MgCN2 (R-3m, no. 166) by PBEsol -> cell volume (hexagonal axes) 130.3 Å³, number of formula units Z 3
TlPt(PO4)2 (R-3, no. 148) by r²SCAN -> volume of the conventional unit cell (hexagonal axes, 36 atoms) 466.6 Å³, volume per atom 12.96 Å³